Ag₃Mn₄O₁₂Sr in Im3̄ by r²SCAN+U => plasma energy 2.90 eV, rms Fermi velocity ⟨v_F²⟩^(1/2) 4.23 ×10⁵ m/s, ρλ 27.1 ×10⁻¹⁶ Ω m², degree of spin polarization of the current 91 %
F₆LiNiSc in P4₂nm by HSE06 => largest sphere-integrated Ni moment magnitude 1.77 μ_B
CuSSe₂SrY in Cmcm, at 300 kelvin by r2SCAN => median phonon mean free path for heat conduction 18 nm, median speed of heat-carrying phonons 2.1 km s⁻¹, median phonon lifetime (heat-carrying modes) 9.2 ps
S₃SeTeZn₅ in Cm by Stillinger-Weber (force field) => Hill-averaged shear modulus GH 34.88 GPa, aggregate Young's modulus Y (VRH) 92.20 GPa, largest normal-mode wavenumber at the simulation cell's Brillouin-zone center 443.9 1/cm, alloy formation enthalpy from the Imm2 parent compounds Zn₅Se₄Te and Zn₅S₄Te 4.299 meV per atom, Hill-averaged Poisson ratio 0.322, longitudinal acoustic velocity (polycrystalline average) 5.323 km s⁻¹